Calculated properties

We ran DFT (r2SCAN) on NH4GaBP2O8(OH) [P21/c] and found that its V/N is 9.6 A^3/atom.